First-principles data

GaTaO<sub>4</sub> (space group Cmmm) by MS2 → m<sub>e</sub>* 0.62 mₑ
Nd2ONBr (space group P3m1) by DFT-r2SCAN → magnitude of e²qQ/h at the N site 0.445 MHz, highest pure quadrupole resonance frequency of nitrogen 0.334 MHz, EFG V<sub>zz</sub> (Br) 7.30 ×10²¹ V/m², electric field gradient asymmetry η at the bromine nucleus 0.00, magnitude of e²qQ/h at the Br site 54.5 MHz, highest pure quadrupole resonance frequency of bromine 27.3 MHz